First-principles data

## cubic gallium monoarsenide, carriers: both
full matrix elements in PBEsol, on HSE06's bands results
electron mobility μ_e (full matrix elements): 15000 cm²/(V s)